GaAlPAs in P3m1 (+0.5% biaxial strain in the (0001) plane) was studied in GW (G0W0@PBE), where its calculated bandgap energy equals 1.74 eV.
Within HSE03, the indium gallium aluminum phosphide InGa3AlP5 in R3m (+2.25% biaxial strain in the (0001) plane, other dimensions held) is found to have a calculated bandgap energy of 1.67 eV.
Within PW91, Ti2HfSiS8 in Pmma (2 + 2 superlattice) is found to have a calculated bandgap energy of 0.00 eV.
the lithium iron vanadium oxide Li2FeVO4 in Imm2 was studied in DFT-HSE06, where its calculated bandgap energy equals 2.27 eV.
Within r2SCAN+rVV10, chromium dioxide in I-42d is found to have a calculated bandgap energy of 0.00 eV.
the rubidium uranium tantalum oxide Rb3UTaO7 in Cmcm was studied in DFT-HSE06, where its calculated bandgap energy equals 3.71 eV.
La3SbTe3 in R3c was studied in DD-RSH-CAM with spin-orbit coupling, where its calculated bandgap energy equals 0.77 eV.
Na2Te in Fm-3m (at 6 GPa) was studied in HSE06@PBE, where its calculated bandgap energy equals 3.49 eV.